First-principles data

HfNb5Au2 (P-4m2)
functional: PBEsol
conventional cell volume (8 atoms): 141.7 Å³

monoclinic Ag₂AlGaTe₄ (Pc)
functional: PBEsol
volume of the conventional unit cell (16 atoms): 482.7 Å³

trigonal Ag₅HgSbO₆ (P-31c)
functional: r2SCAN
volume of the unit cell (Z = 2): 377.4 Å³

monoclinic Ir₈Ni₃ (C2/m)
functional: r2SCAN
unit-cell volume: 294.0 Å³
number of atoms in the cell: 22

trigonal HfV₃Ga₂C₂ (P3m1)
functional: PBEsol
volume of the conventional unit cell (8 atoms): 101.9 Å³

LaNiAsO (P4/nmm)
functional: r2SCAN
unit-cell volume (Z = 2): 139.4 Å³

rhombohedral dibarium nitride (Ba₂N) (R-3m)
functional: r2SCAN+rVV10
unit-cell volume (hexagonal axes): 312.2 Å³
number of atoms in the cell: 9
volume per atom: 34.69 Å³

cubic BaZn (Pm-3m)
functional: r2SCAN
volume of the unit cell (Z = 1): 68.20 Å³

tetragonal MgRhIn (I4mm)
functional: r2SCAN
conventional cell volume (Z = 2): 103.9 Å³

CaCdB2O5 (Pc)
functional: r2SCANh
unit cell volume (Z = 2): 206.3 Å³
volume per atom: 11.46 Å³

NdTe2 (P4/nmm)
functional: r2SCAN+rVV10
unit-cell volume: 183.8 Å³
number of formula units Z: 2
volume per atom: 30.64 Å³

CsCl-type cesium iodide (Pm-3m)
functional: MACE-MPA-0 (machine-learned potential)
volume of the unit cell (Z = 1): 102.3 Å³

rhombohedral In₅GaAlN₇ (R3m)
functional: GFN1-xTB (tight binding)
unit cell volume (hexagonal axes): 556.5 Å³
number of formula units Z: 3

cubic MgHfPtZn (F-43m)
functional: HSE12s
unit cell volume (16 atoms): 272.4 Å³

trigonal Zr₃C₂N (P-3m1)
functional: r2SCAN
unit cell volume (Z = 1): 76.56 Å³

MgAlInSnO6 (R3)
functional: r2SCAN+rVV10
conventional cell volume (hexagonal axes, 30 atoms): 325.4 Å³
volume per atom: 10.85 Å³

rhombohedral Na₃WO₃F₃ (R3)
functional: r2SCAN
volume of the conventional unit cell (hexagonal axes): 395.2 Å³
number of formula units Z: 3
volume per atom: 13.17 Å³

tetragonal sodium thioarsenate (Na₃AsS₄) (P-42₁c)
functional: PBE
unit cell volume (16 atoms): 363.2 Å³

tetragonal LaEr₂Ga (P4/mmm)
functional: PBEsol
unit-cell volume: 110.1 Å³
number of formula units Z: 1

hexagonal TiTa₂N₃ (P-6m2)
functional: LDA
unit cell volume (Z = 1): 60.37 Å³

ScPt7 (Fm-3m)
functional: PET-OMAD-S (machine-learned potential)
volume of the unit cell: 486.3 Å³
number of formula units Z: 4

rhombohedral In₂BAl₂As₅ (R3m)
functional: r2SCAN
conventional cell volume (hexagonal axes): 698.3 Å³
number of atoms in the cell: 30

tetragonal Ti₃Sn (I4/mmm)
functional: HSE06
unit cell volume: 142.4 Å³
number of atoms in the cell: 8

tetragonal W₈AlC₃ (P422)
functional: MACE-MPA-0 (machine-learned potential)
unit cell volume (Z = 1): 152.6 Å³
volume per atom: 12.72 Å³

orthorhombic Zr₃SiP (Cmcm)
functional: HSE06
conventional cell volume: 391.6 Å³
number of atoms in the cell: 20

Fe(SO4)F (C2/c)
functional: r2SCAN+U
unit cell volume: 332.1 Å³
number of atoms in the cell: 28

rhombohedral Au₃In₂Sn (R32)
functional: PBEsol
conventional cell volume (hexagonal axes): 394.8 Å³
number of formula units Z: 3

tetragonal Ca₂CoH₅ (I4mm)
functional: r2SCAN
unit cell volume (16 atoms): 171.4 Å³

Na6SnSb (P3m1)
functional: r2SCAN
conventional cell volume: 721.2 Å³
number of formula units Z: 3

cubic NiTa₂ (Fm-3m)
functional: EAM (force field)
cell volume V: 199.9 Å³
number of formula units Z: 4
volume per atom: 16.66 Å³

monoclinic La₂ZnGa₂ (C2/m)
functional: PBEsol
unit cell volume: 470.0 Å³
number of formula units Z: 4

Pb5ZnS6 (P-3m1)
functional: SevenNet-l3i5 (machine-learned potential)
unit-cell volume: 301.8 Å³
number of formula units Z: 1
volume per atom: 25.15 Å³